At the hybrid DFT (HSE06) level, MgTiZn [No. 129] shows a conventional cell volume of 106.1 Å³ and a number of atoms in the cell of 6.
According to SevenNet-0 (machine-learned potential), LaScNb2Si2 [No. 46] (remark: doubtful: it relaxed to a cell whose proportions differ from the given one's by over 8%) has a unit cell volume (Z = 8) of 1001 Å³ and a volume per atom of 20.86 Å³.
According to DFT (r2SCAN), Ca2AgIn8 [P4/mmm] has a unit cell volume of 278.4 Å³, a number of formula units Z of 1 and a volume per atom of 25.31 Å³.
According to hybrid DFT (HSE06), Rb2PdH2 [I4/mmm] has a volume of the conventional unit cell (Z = 2) of 243.2 Å³.
According to PET-MAD-S 1.6 (machine-learned potential), NaCsGeBr6 [F-43m] has a unit cell volume (36 atoms) of 1285 Å³ and a volume per atom of 35.69 Å³.
According to MACE-MPA-0 (machine-learned potential), PdCu3InBi [No. 187] has a unit cell volume (6 atoms) of 105.2 Å³.
At the hybrid DFT (HSE06) level, LaBi11AuTa3O28 [No. 1] shows a cell volume V of 656.9 Å³ and a number of formula units Z of 1.
At the hybrid DFT (HSE06) level, Sc8Ni6InSn [P2/m] shows a unit cell volume of 277.7 Å³, a number of formula units Z of 1 and a volume per atom of 17.36 Å³.
According to DFT (r2SCAN), sinoite (Si2ON2) has a cell volume V of 237.4 Å³ and a number of formula units Z of 4.
According to PET-OMAD-S (machine-learned potential), A15 W has a volume of the conventional unit cell (8 atoms) of 127.5 Å³.
According to DFT (r2SCAN), Rh3Cu2Sb [No. 189] has a cell volume (Z = 1) of 84.48 Å³ and a volume per atom of 14.08 Å³.
At the hybrid DFT (HSE06) level, ordered Mg1.5Zn0.5PbS2Se [No. 1] shows a volume of the unit cell (12 atoms) of 318.0 Å³.
According to hybrid DFT (HSE06), BeGe4O9 [No. 6] has a unit-cell volume (28 atoms) of 257.0 Å³.
According to PET-OMat-S (machine-learned potential), SrAu2ZnAl2 [C2/m] has a conventional cell volume of 254.3 Å³ and a number of atoms in the cell of 12.
At the DFT (r2SCAN) level, Cu3SiO3 [P1] shows a unit cell volume (Z = 10) of 882.0 Å³ and a volume per atom of 12.60 Å³.
At the r²SCAN+rVV10 level, LiMn2O3(OH)3 [Cm] shows a unit cell volume of 194.9 Å³ and a number of formula units Z of 2.
At the PBE0 level, Na2ZnGe2S6 [No. 9] shows a unit-cell volume (Z = 4) of 1054 Å³.
According to DFT (r2SCAN), LaMgNi8B2 [No. 191] has a unit-cell volume (12 atoms) of 144.8 Å³ and a volume per atom of 12.07 Å³.
According to DFT-PBE, Ta2CrB2 [P4/mbm] has a unit-cell volume (10 atoms) of 114.3 Å³.
According to DFT (r2SCAN), Ti3PtN [No. 63] has a unit cell volume (20 atoms) of 273.4 Å³.
According to PET-MAD-S 1.6 (machine-learned potential), BaCa3S4 [No. 65] has a unit cell volume of 411.4 Å³, a number of formula units Z of 2 and a volume per atom of 25.71 Å³.
At the DFT-PBEsol level, Ag2HgSiSe4 [No. 31] shows a unit cell volume of 400.3 Å³ and a number of formula units Z of 2.
According to DFT (r2SCAN), NaYZrS4 [No. 74] has a unit-cell volume (28 atoms) of 700.3 Å³ and a volume per atom of 25.01 Å³.
According to DFT (r2SCAN), HfGe [No. 62] has a conventional cell volume of 145.3 Å³ and a number of atoms in the cell of 8.